DFT results

Crystal & Space group & Theory & Real part ε$_{1}$ of the complex permittivity for 633 nm light & Absorptive part ε$_{2}$ of the complex permittivity for 633 nm light \\
\hline
ordered Hf$_{0.25}$Ti$_{0.75}$Pd$_{3}$ & P4/mmm & r²SCAN & 11 & 50 \\